Simulation summary

ScSi3N5 (Pna21) by r²SCAN -> magnetic moment 0.0 μB/atom
intermetallic Zr2CrAu (Fm-3m), in the Zr2MoAu lattice by WC -> magnetic moment 0.2 μB/atom
titanium nitride Ti5N4 (P-3m1) by r²SCAN -> magnetic moment 0.0 μB/atom
manganese iron boride Mn2FeB2 (P4/mbm) by r²SCAN -> magnetic moment 1.3 μB/atom
Ca2Nb2O7 (Fd-3m) by r²SCAN -> magnetic moment 0.0 μB/atom
Ba2TiTaO6 (P4/mmm) by r²SCAN -> magnetic moment 0.0 μB/atom
La5Ge2Sb2 (Cmce) by r2SCAN+rVV10 -> magnetic moment 0.1 μB/atom
cesium rhodium fluoride CsRhF6 (R-3) by r²SCAN -> magnetic moment 0.2 μB/atom